First-principles data

tetragonal calcium selenogallate (I422, no. 97), nitrogen at the selenium position
functional: r2SCAN+rVV10 with HSE06 band edges
number of unpaired electrons in the +1 charge state: 0.00
number of unpaired electrons in the 0 charge state: 1
number of unpaired electrons in the -1 charge state: 0.00

monoclinic LuBiO3 (C2/c, no. 15), bismuth monovacancy
functional: r2SCAN with HSE06 band edges
remark: further charges may be stable
number of unpaired electrons in the +1 charge state: 2
number of unpaired electrons in the -1 charge state: 0.00
number of unpaired electrons in the -2 charge state: 1
number of unpaired electrons in the -3 charge state: 0.00

UO3 (Pm-3m), Ta on U's site
functional: r2SCAN with HSE06 band edges
remark: The perfect crystal gains by a distortion that a defect or a carrier set off in another calculation, so it is probably unstable at 0 K, and these numbers are for the undistorted form
number of unpaired electrons in the 0 charge state: 1
number of unpaired electrons in the -1 charge state: 0.00

monoclinic RbGaCr2O8 (C2/m, no. 12), fluorine at the oxygen position, 4i site at (0.32, 0, 0.88)
functional: r2SCAN with HSE06 band edges
remark: further charges may be stable
number of unpaired electrons in the +1 charge state: 0.00
number of unpaired electrons in the 0 charge state: 1

cubic Ba2TiSnO6 (Fm-3m, no. 225), aluminum at the titanium position
functional: r2SCAN with HSE06 band edges
number of unpaired electrons in the +1 charge state: 0.00
number of unpaired electrons in the 0 charge state: 1
number of unpaired electrons in the -1 charge state: 0.00

Y2MoO3(SeO3)3 (P-1), interstitial Y
functional: r2SCAN with HSE06 band edges
number of unpaired electrons in the +3 charge state: 0.00
number of unpaired electrons in the +1 charge state: 0.00
number of unpaired electrons in the 0 charge state: 1

tetragonal Sr3Te2S (I4/mmm, no. 139), native strontium interstitial
functional: r2SCAN+rVV10 with HSE06 band edges
remark: further charges may be stable
number of unpaired electrons in the +2 charge state: 0.00
number of unpaired electrons in the +1 charge state: 1